Calculated properties

PET-MAD-S 1.6 (machine-learned potential) gives Au₂RhSc (P4/mmm) a bulk modulus of 138 GPa.

HSE06 gives an Y-for-La substitution in La₀.₄O₀.₆ glass (remark: this method failed its lab check; a learned potential made the glass) a standard deviation of the (+1/0) trap level above EV among sites of 0.20 eV.

r²SCAN gives AlLa₆Pd₂ (Immm) a DOS at EF of 0.89 per eV per atom.

HSE06 predicts that the P–Bi complex (P_Si–Bi_Si) in diamond cubic Si (Fd3̄m) has an E_bind (positive if bound) for Bi_Si⁺ + P_Si⁺ -> (Bi_Si–P_Si)²⁺ of -0.48 eV, an E_bind (positive if bound) for Bi_Si⁰ + P_Si⁺ -> (Bi_Si–P_Si)⁺ of 0.04 eV and an E_bind (positive if bound) for Bi_Si⁰ + P_Si⁺ + e⁻ -> (Bi_Si–P_Si)⁰ of 0.55 eV.

r2SCAN+rVV10 gives MAX-phase Ti₂AlN (101̄0) on top of tetragonal YPO₄ (100) (remark: this method failed a lab check: work of separation) a work of separation of 0.64 J/m^2.

r²SCAN predicts that Be₂GaRu₂ (P4/mbm) has a largest atom-resolved magnetic moment of 0.37 μB, a saturation magnetization of 0.00 T, a spin polarization ratio at the Fermi energy (absolute value) of 0.00 % and an E(lowest non-FM order) − E(FM) of -10 meV per magnetic atom.

the RPA on formation and cohesion (on r2SCAN's orbitals) predicts that HfSn2F8 (C2/m) (remark: from white Sn) has a RPA formation energy of -3.02 eV atom⁻¹.

r2SCAN+rVV10 predicts that Bi₄TiZr (I422) has an unsigned quadrupole coupling constant (QCC) of Ti of 18.2 MHz, a Ti NQR frequency ν_NQR (highest line) of 3.89 MHz, a principal component of the electric field gradient at the bismuth site of -50.1 ×10²¹ V/m², a bismuth electric field gradient (EFG) asymmetry parameter of 0.41, an unsigned quadrupole coupling constant (QCC) of Bi of 511 MHz and a Bi NQR frequency ν_NQR (highest line) of 84.1 MHz.

PBEsol+D3 gives SbTe₂ (C2/m) (remark: doubtful: it includes the strain energy of another functional's geometry) a formation energy of -0.02 eV atom⁻¹.

r²SCAN gives Ti3VIn2 (P-3m1) a magnetic ordering temperature in the mean-field approximation of 983 K and a paramagnetic Curie–Weiss temperature of 983 K.

r2SCAN+U predicts that AlF₆NiPd (C2/c) has a paramagnetic Curie–Weiss temperature of -20 K.

r2SCAN shifted to the HSE06 gap gives Na₈P₂S (C2/m) a refractive index n along [010] at λ = 589 nm of 2.52, a 589 nm refractive index for polarization 5° off the c-axis of 2.71 and a principal refractive index at 589 nm (axis close to the bc-plane normal) of 2.83.